compound; symmetry; method; result
Mg₃Zn₂Ga₄; C2/m; DFT (r2SCAN); "electric field gradient V_zz at Zn 7.39 ×10²¹ V/m²; EFG asymmetry (Zn) 0.06; magnitude of e²qQ/h at the Zn site 21.8 MHz; highest NQR transition frequency for Zn 6.54 MHz"
MoPd₂Si₃; Pmc2₁; DFT (r2SCAN); "electric field gradient V_zz at Mo -2.37 ×10²¹ V/m²; EFG asymmetry (Mo) 0.01; magnitude of e²qQ/h at the Mo site 1.26 MHz; highest NQR transition frequency for Mo 0.377 MHz"
pyrite iron disulfide; Pa3̄; DFT (r2SCAN); "electric field gradient V_zz at Fe -3.56 ×10²¹ V/m²; EFG asymmetry (Fe) 0.00; electric field gradient V_zz at S 16.5 ×10²¹ V/m²; EFG asymmetry (S) 0.00; magnitude of e²qQ/h at the S site 27.7 MHz; highest NQR transition frequency for S 13.9 MHz"
Ag(BF₄)₃; R3c; DFT (r2SCAN); "electric field gradient V_zz at Ag 3.03 ×10²¹ V/m²; EFG asymmetry (Ag) 0.00; electric field gradient V_zz at B -1.30 ×10²¹ V/m²; EFG asymmetry (B) 0.70; magnitude of e²qQ/h at the B site 1.28 MHz; highest NQR transition frequency for B 0.688 MHz"